Compound, Symmetry, Functional, Result
MgZr2, I4/mmm, DFT (r2SCAN), quadrupole coupling size (Zr) 8.64 MHz; highest NQR line (Zr) 2.59 MHz
LiIO2F2, Cmcm, DFT (r2SCAN), quadrupole coupling size (I) 1182 MHz; highest NQR line (I) 326 MHz; field gradient Vzz (O) 14.7 ×10²¹ V/m²; field gradient's asymmetry (O) 0.02; quadrupole coupling size (O) 9.09 MHz; highest NQR line (O) 2.73 MHz
BaPdPt2Si2, P-3m1, DFT (r2SCAN), quadrupole coupling size (Pd) 28.3 MHz; highest NQR line (Pd) 8.48 MHz; field gradient Vzz (Si) 3.04 ×10²¹ V/m²; field gradient's asymmetry (Si) 0.00
EuCrAmSnO6, F-43m, r2SCAN+U, quadrupole coupling size (Cr) 1.52 MHz; highest NQR line (Cr) 0.761 MHz; field gradient Vzz (Sn) -0.96 ×10²¹ V/m²; field gradient's asymmetry (Sn) 0.00; field gradient Vzz (O) 5.48 ×10²¹ V/m²; field gradient's asymmetry (O) 0.21
Nb2Mo8Ga, C2/m, DFT (r2SCAN), quadrupole coupling size (Ga) 8.30 MHz; highest NQR line (Ga) 4.17 MHz
CaCr2As2, I4/mmm, DFT (r2SCAN), quadrupole coupling size (Cr) 8.46 MHz; highest NQR line (Cr) 4.23 MHz; field gradient Vzz (As) 8.99 ×10²¹ V/m²; field gradient's asymmetry (As) 0.00; quadrupole coupling size (As) 67.6 MHz; highest NQR line (As) 33.8 MHz
NbTcO4, I41md, DFT (r2SCAN), quadrupole coupling size (Tc) 2.89 MHz; highest NQR line (Tc) 0.481 MHz
MnPtCr2O8, Cmmm, r2SCAN+U, quadrupole coupling size (Cr) 16.0 MHz; highest NQR line (Cr) 8.45 MHz
BiInSe3, Pnma, r2SCAN+rVV10, quadrupole coupling size (In) 132 MHz; highest NQR line (In) 21.2 MHz
Ba2Pt3CuGa4, P-4m2, DFT (r2SCAN), quadrupole coupling size (Cu) 23.1 MHz; highest NQR line (Cu) 11.6 MHz
CaPd2Ga5, Immm, DFT (r2SCAN), quadrupole coupling size (Pd) 39.3 MHz; highest NQR line (Pd) 10.9 MHz
C7H6ClNS, P21/c, r2SCAN+rVV10, quadrupole coupling size (S) 30.4 MHz; highest NQR line (S) 17.0 MHz; field gradient Vzz (Cl) 34.6 ×10²¹ V/m²; field gradient's asymmetry (Cl) 0.15; quadrupole coupling size (Cl) 68.4 MHz; highest NQR line (Cl) 34.3 MHz
Zr5In2Ge2, Cmce, DFT (r2SCAN), quadrupole coupling size (Ge) 29.6 MHz; highest NQR line (Ge) 4.92 MHz
Cs2SrP4O12, I-4, DFT (r2SCAN), quadrupole coupling size (Sr) 18.3 MHz; highest NQR line (Sr) 3.05 MHz; field gradient Vzz (P) -8.34 ×10²¹ V/m²; field gradient's asymmetry (P) 0.57
CuScSnTeSe2, Cmcm, DFT (r2SCAN), quadrupole coupling size (Sc) 6.50 MHz; highest NQR line (Sc) 1.39 MHz; field gradient Vzz (Sn) 4.41 ×10²¹ V/m²; field gradient's asymmetry (Sn) 0.20; field gradient Vzz (Te) 14.0 ×10²¹ V/m²; field gradient's asymmetry (Te) 0.77
MgGa2Se2S2, R-3m, r2SCAN+rVV10, quadrupole coupling size (S) 20.7 MHz; highest NQR line (S) 10.3 MHz
Sr2NiIr3Si4, P-4m2, DFT (r2SCAN), quadrupole coupling size (Ni) 4.58 MHz; highest NQR line (Ni) 2.29 MHz
BaCa2V2O8, R-3m, DFT (r2SCAN), quadrupole coupling size (Ca) 3.97 MHz; highest NQR line (Ca) 0.851 MHz; field gradient Vzz (V) -1.78 ×10²¹ V/m²; field gradient's asymmetry (V) 0.00; quadrupole coupling size (V) 2.23 MHz; highest NQR line (V) 0.478 MHz
LiNd2HO3, Immm, DFT (r2SCAN), quadrupole coupling size (H) 0.017 MHz; highest NQR line (H) 0.013 MHz
La2NiGa12, P4/nbm, DFT (r2SCAN), quadrupole coupling size (Ni) 7.37 MHz; highest NQR line (Ni) 3.69 MHz
Ir2InB2, Fddd, DFT (r2SCAN), quadrupole coupling size (B) 2.07 MHz; highest NQR line (B) 1.14 MHz
Sr2CrRuO6, C2/m, r2SCAN+U, quadrupole coupling size (Cr) 0.739 MHz; highest NQR line (Cr) 0.403 MHz; field gradient Vzz (Ru) -0.23 ×10²¹ V/m²; field gradient's asymmetry (Ru) 0.57; quadrupole coupling size (Ru) 2.58 MHz; highest NQR line (Ru) 0.732 MHz
Ca2Ni3PdSb4, P-4m2, DFT (r2SCAN), quadrupole coupling size (Pd) 9.15 MHz; highest NQR line (Pd) 2.75 MHz
BaPdSc2Se4, Cmcm, DFT (r2SCAN), quadrupole coupling size (Sc) 7.19 MHz; highest NQR line (Sc) 1.48 MHz
CsNaWF6, P-31c, r2SCAN+U, quadrupole coupling size (Na) 1.03 MHz; highest NQR line (Na) 0.515 MHz; field gradient Vzz (W) 38.2 ×10²¹ V/m²; field gradient's asymmetry (W) 0.00; field gradient Vzz (F) 7.92 ×10²¹ V/m²; field gradient's asymmetry (F) 0.47
Sc3Ir3Ge2B, P-62m, DFT (r2SCAN), quadrupole coupling size (Ge) 11.7 MHz; highest NQR line (Ge) 1.95 MHz; field gradient's asymmetry (B) 0.00
CdTaSbO6, P-31c, DFT (r2SCAN), quadrupole coupling size (O) 3.98 MHz; highest NQR line (O) 1.10 MHz
GdHBrF, R-3m, r2SCAN+rVV10, quadrupole coupling size (H) 0.035 MHz; highest NQR line (H) 0.026 MHz; field gradient Vzz (Br) 0.91 ×10²¹ V/m²; field gradient's asymmetry (Br) 0.01; quadrupole coupling size (Br) 6.78 MHz; highest NQR line (Br) 3.39 MHz
CaLa2Zn2, P4/mbm, DFT (r2SCAN), quadrupole coupling size (La) 30.9 MHz; highest NQR line (La) 6.13 MHz; field gradient Vzz (Zn) 4.26 ×10²¹ V/m²; field gradient's asymmetry (Zn) 0.60; quadrupole coupling size (Zn) 12.6 MHz; highest NQR line (Zn) 3.55 MHz
Ta4ZnGeC2, P-6m2, DFT (r2SCAN), quadrupole coupling size (Ge) 54.2 MHz; highest NQR line (Ge) 9.04 MHz; field gradient Vzz (C) 0.05 ×10²¹ V/m²; field gradient's asymmetry (C) 0.00
LiTlZrCl6, P-31c, r2SCAN+rVV10, quadrupole coupling size (Cl) 11.2 MHz; highest NQR line (Cl) 5.69 MHz
CaLaBiTe, R3m, r2SCAN+rVV10, quadrupole coupling size (La) 4.79 MHz; highest NQR line (La) 1.03 MHz; field gradient Vzz (Bi) 6.34 ×10²¹ V/m²; field gradient's asymmetry (Bi) 0.00; quadrupole coupling size (Bi) 64.7 MHz; highest NQR line (Bi) 10.8 MHz